- Pt4Mn3Sc (Pmma, #51): DFT-r2SCAN modulus of the Mn atomic spin moment with SO coupling 4.07 μ_B
- BiSc2 (I4/mmm, #139): DFT-r2SCAN net magnetization 0.6 μB per atom
- delta′-Ti2N, (101) surface: DFT-r2SCAN γ_surf 2.6 J/m^2
- SnCdCu2Te3Se (Cm, #8), holes: HSE06+SOC S (300 K, doping 1e+18 cm⁻³) 405 μV/K, S (300 K, doping 1e+19 cm⁻³) 219 μV/K, S (300 K, doping 1e+20 cm⁻³) 97 μV/K, S (300 K, doping 1e+21 cm⁻³) 32 μV/K
- amorphous Al3O3N, F on O's site, mean over sites: DFT-HSE06 (remark: this method failed its lab check in oxides; a learned potential made the glass; often metastable) (0/+1) charge transition level above the VBM 4.34 eV, (0/+1) charge transition level below the CBM 0.23 eV
- VFe4Sn (F-43m): DFT-r2SCAN ε1 at 633 nm -5.1, dielectric loss factor ε″ at 633 nm wavelength 26
- ThBaBr6 (Pmma, #51), temp. 300 K: r2SCAN+rVV10 a-axis phonon thermal conductivity κph 1.3 W/m-K
- CoMnVTi (F-43m, #216): DFT-r2SCAN Ti magnetic moment -0.08 μ_B, V magnetic moment 0.39 μ_B, Mn magnetic moment -0.33 μ_B, Co magnetic moment 1.25 μ_B
- Ba6As2P (P21/c): r2SCAN+rVV10 electric field gradient (EFG) Vzz at arsenic nuclei 3.30 ×10²¹ V/m², As-site field-gradient asymmetry parameter 0.47, As quadrupolar coupling magnitude 24.8 MHz, highest zero-field quadrupole resonance frequency of the As nuclei 12.9 MHz, electric field gradient (EFG) Vzz at phosphorus nuclei 2.71 ×10²¹ V/m², P-site field-gradient asymmetry parameter 0.35
- Ag2CuSr3As3 (R32, #155), -2% (10-10) biaxial strain: DFT-HSE06 density of states N(E) averaged over approximately EF ± 0.2 eV 0.052 states/eV per atom, strain-induced change in total energy 7.121 meV per atom, mean in-plane stress σ∥ (positive = tensile) -2.424 GPa
- In4TaHf (P4/mmm, #123), -2% (001) biaxial strain: DFT-r2SCAN volume 22 Å3/atom
- Al2Fe21B6 (Fm-3m, #225): DFT-r2SCAN N(EF) 0.60 per eV per atom
- LiNbO3-type ZnTiO3 (R3c): rigid-ion Morse (force field) volume 10 Å3/atom
- Ga3Au4Ca2Sb (P-4m2, #115): DFT-r2SCAN reflectance at a wavelength of 450 nm 51 %, reflectance at a wavelength of 550 nm 59 %, reflectance at a wavelength of 633 nm 63 %, reflectance at a wavelength of 650 nm 64 %
- PdAgAuIn (I-4m2): DFT-r2SCAN K0 129 GPa
- AgIr3Sr2Sb4 (P-4m2, #115): DFT-r2SCAN electric field gradient (EFG) Vzz at strontium nuclei -1.55 ×10²¹ V/m², Sr-site field-gradient asymmetry parameter 0.31, Sr quadrupolar coupling magnitude 11.4 MHz, highest zero-field quadrupole resonance frequency of the Sr nuclei 1.89 MHz, electric field gradient (EFG) Vzz at silver nuclei 2.18 ×10²¹ V/m², Ag-site field-gradient asymmetry parameter 0.00
- IrLa6I10 (P-1, #2): r2SCAN+rVV10 mean Bader atomic volume of lanthanum 24.4 Å^3, mean Bader atomic volume of iridium 40.0 Å^3, mean Bader atomic volume of iodine 51.2 Å^3
- C8H15N3O3S (P-1, #2): r2SCAN+SOC SOC-corrected r2SCAN band gap 3.25 eV
- AuPtTeO6 (C2/c, #15): r2SCAN shifted to the HSE06 gap n(0) 2.76, optical dielectric constant 7.64, double refraction at long wavelengths 0.462, birefringence (λ = 589 nm) 0.303, direct absorption onset at α = 1 μm⁻¹ 1.87 eV, theoretical absorption onset relative to the band gap 0.12 eV
- In2PtSr8 (C2/m, #12): DFT-r2SCAN orbital-resolved DOS at EF for Sr 4d (eV⁻¹ per Sr atom) 0.62, orbital-resolved DOS at EF for Pt 5d (eV⁻¹ per Pt atom) 0.092, orbital-resolved DOS at EF for In 5s (eV⁻¹ per In atom) 0.019, orbital-resolved DOS at EF for In 5p (eV⁻¹ per In atom) 0.72
- Heusler SnTiRu2, holes: HSE06+SOC S (300 K, doping 1e+18 cm⁻³) 408 μV/K, S (300 K, doping 1e+19 cm⁻³) 217 μV/K, S (300 K, doping 1e+20 cm⁻³) 68 μV/K
- β-TeO3: DFT-r2SCAN electron density-of-states effective mass 0.54 m0, effective DOS Nc (T = 300 K) 1e+19 cm⁻³, energy distance from the lowest conduction band to the next 4.98 eV, hole mass 3.5 m0, hole density-of-states effective mass 9.9 m0, effective DOS Nv (T = 300 K) 7.8e+20 cm⁻³
- Pd3BaSi2 (P6/mmm, #191): DFT-r2SCAN orbital-resolved DOS at EF for Ba 5d (eV⁻¹ per Ba atom) 1.16, orbital-resolved DOS at EF for Pd 4d (eV⁻¹ per Pd atom) 0.26, orbital-resolved DOS at EF for Si 3p (eV⁻¹ per Si atom) 0.51
- Ni6GaGe (P4/mmm): DFT-r2SCAN electric field gradient (EFG) Vzz at gallium nuclei -0.01 ×10²¹ V/m², electric field gradient (EFG) Vzz at germanium nuclei -0.18 ×10²¹ V/m², Ge-site field-gradient asymmetry parameter 0.00, Ge quadrupolar coupling magnitude 0.837 MHz, highest zero-field quadrupole resonance frequency of the Ge nuclei 0.139 MHz